NaLiPuS3 [P21/m, monoclinic] was studied in DFT-r2SCAN, where its formation energy relative to the convex hull equals 32 meV per atom, its cohesion energy equals 4.11 eV/atom and its mass density equals 4.73 g/cm³.
Within r2SCAN+U+rVV10, Cs3CuMn2Cl9 [C2/m, monoclinic] is found to have a formation energy relative to the convex hull of 15 meV per atom and a mass density of 3.86 g/cm³.
Within r2SCAN+U+rVV10, Cs2CrSnCl6 [I4/mmm, tetragonal] is found to have a formation energy relative to the convex hull of 31 meV per atom, a mass density of 3.68 g/cm³ and a formation energy with SOC of -1.702 eV/atom.
C16H20CoO10 [P-1] was studied in r2SCAN+rVV10, where its formation energy relative to the convex hull equals 157 meV per atom, its cohesion energy equals 4.85 eV/atom and its mass density equals 1.81 g/cm³.
Within r2SCAN+rVV10, RbTl2LaCl6 [R3] is found to have a formation energy relative to the convex hull of 83 meV per atom, a cohesion energy of 3.80 eV/atom, a mass density of 4.07 g/cm³ and a formation energy with SOC of -2.000 eV/atom.
C12H10Cl2Cu2N2 [P21/c, monoclinic] was studied in r2SCAN+rVV10, where its formation energy relative to the convex hull equals 240 meV per atom, its cohesion energy equals 4.96 eV/atom and its mass density equals 2.19 g/cm³.
Within r2SCAN+rVV10, Ca3MgBr8 [R-3m, rhombohedral] is found to have a formation energy relative to the convex hull of 13 meV per atom, a cohesion energy of 3.83 eV/atom and a mass density of 3.51 g/cm³.
diantimony pentoxide [Pbam, orthorhombic] was studied in DFT-r2SCAN, where its formation energy relative to the convex hull equals 65 meV per atom, its cohesion energy equals 4.11 eV/atom, its mass density equals 6.31 g/cm³ and its formation energy with SOC equals -1.338 eV/atom. In experiments on Sb2O5 (C2/c), the density is 6.7 g/cm³ and the formation enthalpy is -232 kcal/mol (298 K). In experiments on Sb2O5 (cubic), the cohesive energy is 4.0952 eV per atom (0 K).
Within r2SCAN+rVV10, FrNa2NbSe4 [I-42m, tetragonal] is found to have a formation energy relative to the convex hull of 34 meV per atom, a mass density of 4.25 g/cm³ and a formation energy with SOC of -1.186 eV/atom.
Sr2Cu5F14 [C2/c, monoclinic] was studied in r2SCAN+U, where its formation energy relative to the convex hull equals 18 meV per atom and its mass density equals 4.87 g/cm³.
Within r2SCAN+rVV10, Tl2HgCl3F [Immm, orthorhombic] is found to have a formation energy relative to the convex hull of 57 meV per atom, a cohesion energy of 2.68 eV/atom, a mass density of 6.50 g/cm³ and a formation energy with SOC of -1.153 eV/atom.
Within r2SCAN+rVV10, CsRbBi [R3m, rhombohedral] is found to have a formation energy relative to the convex hull of 23 meV per atom, a cohesion energy of 1.89 eV/atom, a mass density of 4.76 g/cm³ and a formation energy with SOC of -0.507 eV/atom.